Calculated properties

r²SCAN+rVV10 predicts that FrAuSiS₃ (space group No. 12) (T/K = 300) has a median mean free path Λ of thermal energy carriers of 8.4 nm, a median vg (heat carriers) of 1.2 km s⁻¹ and a median phonon scattering time for heat-carrying modes of 8.3 ps.
r²SCAN+rVV10 predicts that příbramite (copper antimony diselenide) (space group No. 62) (T/K = 300) has a median mean free path Λ of thermal energy carriers of 47 nm, a median vg (heat carriers) of 1.7 km s⁻¹ and a median phonon scattering time for heat-carrying modes of 22 ps.
r²SCAN+U predicts that barium manganese tantalate (space group No. 164) (T/K = 600) has a median mean free path Λ of thermal energy carriers of 7.1 nm, a median vg (heat carriers) of 2.6 km s⁻¹ and a median phonon scattering time for heat-carrying modes of 3.0 ps.
r²SCAN predicts that geikielite (MgTiO3) (space group R-3) (at 600 K) has a median mean free path Λ of thermal energy carriers of 16 nm, a median vg (heat carriers) of 4.7 km s⁻¹ and a median phonon scattering time for heat-carrying modes of 3.2 ps.
r²SCAN+rVV10 predicts that PdSeO3 (space group P21/m) (at 300 K) has a median mean free path Λ of thermal energy carriers of 39 nm, a median vg (heat carriers) of 2.1 km s⁻¹ and a median phonon scattering time for heat-carrying modes of 16 ps.
r²SCAN predicts that Sr₂LaNbN₄ (space group No. 31) (T/K = 300) has a median mean free path Λ of thermal energy carriers of 59 nm, a median vg (heat carriers) of 2.6 km s⁻¹ and a median phonon scattering time for heat-carrying modes of 20 ps.
r²SCAN+rVV10 predicts that MgHg₂S₃ (space group No. 44) (T/K = 300) has a median mean free path Λ of thermal energy carriers of 7.1 nm, a median vg (heat carriers) of 2.0 km s⁻¹ and a median phonon scattering time for heat-carrying modes of 2.1 ps.
r²SCAN predicts that Tb₂Ti₂O₅S₂ (space group No. 139) (T/K = 600) has a median mean free path Λ of thermal energy carriers of 14 nm, a median vg (heat carriers) of 3.1 km s⁻¹ and a median phonon scattering time for heat-carrying modes of 4.2 ps.
r²SCAN predicts that Cu₂MgSiSe₄ (space group No. 121) (T/K = 600) has a median mean free path Λ of thermal energy carriers of 53 nm, a median vg (heat carriers) of 2.3 km s⁻¹ and a median phonon scattering time for heat-carrying modes of 19 ps.
r²SCAN gives AlSiP3 (space group Pnma) (at 600 K) a median mean free path Λ of thermal energy carriers of 26 nm, a median vg (heat carriers) of 4.3 km s⁻¹ and a median phonon scattering time for heat-carrying modes of 5.1 ps.
r²SCAN gives SrCaLaSbO6 (space group Pc) (at 600 K) a median mean free path Λ of thermal energy carriers of 23 nm, a median vg (heat carriers) of 3.2 km s⁻¹ and a median phonon scattering time for heat-carrying modes of 5.2 ps.
r²SCAN predicts that ZnScAlS₄ (space group No. 74) (T/K = 600) has a median mean free path Λ of thermal energy carriers of 46 nm, a median vg (heat carriers) of 3.4 km s⁻¹ and a median phonon scattering time for heat-carrying modes of 12 ps.